DFT results

Within DD-r2SCANH with spin-orbit coupling, tetragonal Mg6Zn2TeSe2S5 (P-4m2) is found to have an excess of the least direct gap over the band gap by DD-r2SCANH of 0.00 eV.
zinc-blende ZnSe (F-43m) (+3% uniaxial strain along [110]) was studied in HSE06, where its calculated smallest direct gap equals 2.300 eV. Experiment gives unstrained ZnSe (F-43m) a band gap of 2.6 eV (0 K).
triclinic C5H8LiNO4 (P1) was studied in r2SCAN and r2SCAN+rVV10, where its electronic permittivity equals 2.54, its ionic permittivity equals 1.83, its refractive index equals 1.59, its birefringence equals 0.094, its reflectance below the gap equals 0.052 and its electronic polarisability equals 12.4 Å³ per formula unit.
Within r2SCAN, trigonal Mg2Pd3Cu (P-3m1) is found to have a colour CIELAB (L*) of 81, a colour CIELAB (a*) of 4, a colour CIELAB (b*) of 3 and a colour CIELAB (C*) of 5.
A (010) slab of orthorhombic YAsSe (Pnma) (9.6 Å thick) was studied in mTASK (remark: doubtful), where its work function equals 4.42 eV.
tetragonal Na4ScAs (P4/nmm) (spin-orbit: if heavy) was studied in phonons alone in r2SCAN, at 300 K, where its phonon-limited resistivity at 300 K in r2SCAN, with any correction for spin-orbit coupling equals 13.93 μΩ cm and its mean free path of electrons at 300 K in r2SCAN, with any correction for spin-orbit coupling equals 16.7 nm.
Within r2SCAN, orthorhombic La3ScSi2 (Immm) is found to have a calculated band gap of 0.00 eV.
Er3Pd7P4 (C2/m) was studied in r2SCAN, where its reflectance (450 nm) equals 43 %, its reflectance (550 nm) equals 42 %, its reflectance (633 nm) equals 44 % and its reflectance (650 nm) equals 43 %.